Calculated properties

| Compound | Symmetry | Theory | Remark | Result |
|---|---|---|---|---|
| La₂Co₃Si | No. 166 | r²SCAN | - | cell volume V (hexagonal axes) 298.4 Å³; number of formula units Z 3 |
| Ag₂Cu₃ | No. 166 | OFR2 | - | cell volume V (hexagonal axes) 205.8 Å³; number of formula units Z 3 |
| fluorite TiO2 | Fm-3m | MACE-MPA-0 (machine-learned potential) | - | cell volume V 112.8 Å³; number of atoms in the cell 12 |
| Zr2CSn MAX phase | P63/mmc | GGA-PBEsol | - | cell volume V (Z = 2) 141.6 Å³ |
| CsGe₂F₇ | No. 3 | r2SCAN+rVV10 | - | cell volume V 181.5 Å³; number of atoms in the cell 10 |
| HfWC₂ | No. 123 | PW91 | - | cell volume V (4 atoms) 45.55 Å³ |
| YTaN₂O | No. 46 | GGA-PBEsol | - | cell volume V (20 atoms) 244.7 Å³; volume per atom 12.24 Å³ |
| Li8SiO6 | P63cm | rigid-ion Morse (force field) | - | cell volume V (30 atoms) 277.6 Å³ |
| CsZnScS3 | Cmcm | r2SCAN+rVV10 | - | cell volume V (Z = 4) 589.9 Å³ |
| Sn₃SSe₂ | No. 71 | GGA-PBE | - | cell volume V (Z = 2) 322.8 Å³ |
| InGaNAs | R3m | SevenNet-0 (machine-learned potential) | - | cell volume V (hexagonal axes, Z = 3) 236.6 Å³ |
| PtCuTeS | I-4m2 | SevenNet-l3i5 (machine-learned potential) | - | cell volume V (16 atoms) 298.6 Å³ |
| LuRuH₃ | No. 221 | r²SCAN | - | cell volume V 46.15 Å³; number of formula units Z 1 |
| WC₂ | No. 166 | r2SCAN+SOC | - | cell volume V (hexagonal axes) 164.9 Å³; number of atoms in the cell 18; volume per atom 9.159 Å³ |
| Pb₂SnSe₃ | No. 65 | GGA-PBEsol | - | cell volume V (Z = 4) 666.2 Å³; volume per atom 27.76 Å³ |
| Na₂AlI₃ | No. 71 | LDA | - | cell volume V 385.2 Å³; number of formula units Z 2 |
| Ni3Sn2Bi | Cmcm | GGA-PBEsol | - | cell volume V 417.0 Å³; number of formula units Z 4; volume per atom 17.38 Å³ |
| Er₂RhSi₃ | No. 194 | r²SCAN | - | cell volume V (24 atoms) 443.0 Å³ |
| ScZrW₂MoC₅ | No. 6 | LDA | - | cell volume V 213.4 Å³; number of atoms in the cell 20; volume per atom 10.67 Å³ |
| rutile VO2 | P42/mnm | CHGNet 0.3.0 (machine-learned potential) | doubtful: it relaxed to a cell whose proportions differ from the given one's by over 8% | cell volume V 61.80 Å³; number of formula units Z 2 |
| RuNb₁₅N₂₀ | No. 8 | r²SCAN | - | cell volume V (72 atoms) 806.4 Å³ |
| V₂CoNi₅ | No. 139 | SevenNet-l3i5 (machine-learned potential) | - | cell volume V 179.1 Å³; number of atoms in the cell 16 |
| Bi₁₆HfZr₇O₄₀ | No. 8 | r2SCANh | - | cell volume V 1699 Å³; number of atoms in the cell 128 |
| W₂MoTeO₁₂ | No. 1 | r²SCAN | - | cell volume V (Z = 1) 212.5 Å³; volume per atom 13.28 Å³ |